Simulation summary

| Compound | Theory | Remark | Density [g/cm³] | Young's modulus [GPa] | Mean coordination | Mean bond length [Å] | Formation energy [eV/atom] |
|---|---|---|---|---|---|---|---|
| a-As–Te–Se (18 at.% As, 55 at.% Te and 27 at.% Se) | r²SCAN+rVV10 | a learned potential made the glass | 5.261 | 18.394 | 2.303 | 2.643 | 0.073 |